{"formula": "LiV(PO4)F", "sg": "P-1", "xc": "r²SCAN+U", "volume per atom [Å^3/atom]": 10.9}
{"formula": "HfI2Cl", "sg": "Ama2", "xc": "r²SCAN+D3(BJ)", "volume per atom [Å^3/atom]": 35.0}
{"formula": "RuRhCdSn", "sg": "F-43m", "xc": "rev-vdW-DF2", "volume per atom [Å^3/atom]": 16.4}
{"formula": "Na5C4S2", "sg": "Immm", "xc": "r²SCAN", "volume per atom [Å^3/atom]": 17.9}